Simulation summary

CuVO4 in Imma; r2SCAN+rVV10; conventional cell volume (Z = 4): 254.2 Å³
rock-salt titanium nitride in Fm-3m; GFN1-xTB (tight binding); conventional cell volume: 73.40 Å³; number of formula units Z: 4
Rb₂PtC₂ in P-3m1; DFT (r2SCAN); conventional cell volume (Z = 1): 131.6 Å³; volume per atom: 26.33 Å³
Mn2As2O7 in C2/m; DFT (r2SCAN) (remark: not the ground state); conventional cell volume: 277.8 Å³; number of atoms in the cell: 22; volume per atom: 12.63 Å³